Simulation summary

CoPtPdNi (space group No. 65)
functional: PBE
remark: another spin order may be lower
net magnetic moment: 3.25 μB/formula unit

K2MnAuF8 (space group C2/m)
functional: r²SCAN+U+rVV10
magnetic moment: 0.00 μB per formula unit

WV3O8 (space group No. 12)
functional: PBEsol
remark: another spin order may be lower
magnetic moment per formula unit: 4.58 μB

CoPd3Sn4 (space group No. 6)
functional: r2SCAN
total spin moment: 0.00 μB/formula unit

RbFe2O4 (space group No. 182)
functional: r2SCAN
M_tot per f.u.: 0.00 Bohr magnetons

Tl4GeS3 (space group No. 11)
functional: vdW-DF3-opt2
net magnetic moment: 0.00 μB per formula unit

Mn3FeN3 (space group No. 194)
functional: r2SCAN
magnetic moment: 0.00 μB/formula unit

Fe2AlVO6 (space group No. 33)
functional: r²SCAN+U
magnetic moment: 0.00 μB per formula unit

Cs2RbCrF6 (space group No. 225)
functional: HSE06
total magnetic moment: 3.0 μB/formula unit

Fe2Pt2Ni3 (space group No. 12)
functional: PBEsol
magnetic moment: 8.17 μB per formula unit

Zr4Mn4Si7 (space group No. 139)
functional: r2SCAN
total spin moment per formula unit: 0.00 μB

Zr3Ta2Ga3C (space group No. 193)
functional: PBEsol
M_tot per f.u.: 0.00 Bohr magnetons

NbMnPb2Si2 (space group No. 12)
functional: optB88-vdW
remark: another spin order may be lower
total magnetic moment per formula unit: 3.19 μB

ZnMnSe2 (space group No. 156)
functional: r2SCAN
total spin moment: 0.00 μB/formula unit

SrCo2P2 (space group I4/mmm)
functional: r2SCAN
M_tot per f.u.: 0.87 Bohr magnetons

Nb2W3Co4 (space group No. 164)
functional: AM05
remark: another spin order may be lower
net magnetic moment: 7.07 μB/formula unit